Crystal, Space group, Theory, Field gradient Vzz (Ga) [×10²¹ V/m²]
GaAg7, #225, r2SCAN, 0.00